Calculated properties

At the r2SCAN meta-GGA level, hexagonal Ti2Co3Si in P63/mmc shows a cell volume V of 144.6 Å³ and a number of atoms in the cell of 12.

According to rev-vdW-DF2, tetragonal AuAlO2 in I-42d has a cell volume of 208.2 Å³ and a number of formula units Z of 4.

At the DFT (PBEsol) level, orthorhombic TlBiCl4 in Cmmm shows a unit cell volume of 412.3 Å³ and a number of atoms in the cell of 12.

According to vdW-DF3-opt2, CsGaS2-mC16 has a unit cell volume of 480.0 Å³ and a number of atoms in the cell of 16.

According to PET-OMat-S (machine-learned potential), orthorhombic CrGa2Sb2 in Ibam has a unit-cell volume (Z = 4) of 423.2 Å³.

At the PET-OMAD-S (machine-learned potential) level, tetragonal ZrTi2N3 in I4/mmm shows a unit cell volume (12 atoms) of 123.0 Å³.

According to r2SCAN+U, tetragonal CaMg14NiO16 in P4/mmm has a cell volume V of 307.5 Å³ and a number of formula units Z of 1.

According to DFT-LDA, Co4ZnAl3 in P4/mmm has a unit-cell volume of 86.93 Å³ and a number of formula units Z of 1.

According to PET-OMAD-S (machine-learned potential), monoclinic In3Ga3P3Sb2As in Cm has a cell volume V of 618.9 Å³, a number of atoms in the cell of 24 and a volume per atom of 25.79 Å³.

At the HSE06 hybrid DFT level, orthorhombic Ti3SiB in Cmcm shows a unit-cell volume of 280.3 Å³ and a number of formula units Z of 4.

At the DFT (PBE) level, cubic Cu2NiAl in Fm-3m shows a unit cell volume of 193.9 Å³ and a number of atoms in the cell of 16.

At the DFT (PBEsol) level, SnClF in P4/nmm shows a unit cell volume (Z = 2) of 114.2 Å³.

At the PET-OMAD-S (machine-learned potential) level, trigonal In2AlP3 in P-3m1 shows a volume of the conventional unit cell of 112.9 Å³ and a number of formula units Z of 1.

According to HISS, tetragonal Sc4As2PSe in P4/mmm has a cell volume of 158.3 Å³, a number of atoms in the cell of 8 and a volume per atom of 19.78 Å³.

At the r2SCAN+rVV10 level, orthorhombic ScNiSi3 in Cmmm shows a volume of the unit cell (20 atoms) of 300.0 Å³.

According to r2SCAN+rVV10, orthorhombic Cu3P4S3I3 in Pnma has a unit cell volume (Z = 4) of 1333 Å³.

At the DFT (PBEsol) level, orthorhombic NpCoB4 in Pbam shows a unit cell volume of 219.1 Å³, a number of atoms in the cell of 24 and a volume per atom of 9.130 Å³.

According to r2SCAN meta-GGA, TiFe3Tl2 in P4/mmm (remark: doubtful) has a conventional cell volume (Z = 1) of 100.2 Å³.

At the MACE-MPA-0 (machine-learned potential) level, monoclinic HfZrPt16 in C2/m shows a volume of the conventional unit cell (36 atoms) of 578.3 Å³.

At the DFT (PBEsol) level, monoclinic Mg2Hg6SeSTe6 in Pm shows a volume of the unit cell of 512.5 Å³ and a number of atoms in the cell of 16.

At the HSE06 hybrid DFT level, CsCl-type PdCu shows a volume of the unit cell of 27.03 Å³ and a number of atoms in the cell of 2.

At the LAK level, tetragonal VRh2Ir in P4/mmm shows a conventional cell volume (Z = 1) of 56.27 Å³ and a volume per atom of 14.07 Å³.

At the SevenNet-0 (machine-learned potential) level, InGaSn2O6 in R3 shows a unit cell volume (hexagonal axes) of 392.0 Å³ and a number of formula units Z of 3.

At the r2SCAN meta-GGA level, monoclinic Lu8O11 in Cc shows a unit-cell volume of 1114 Å³ and a number of formula units Z of 4.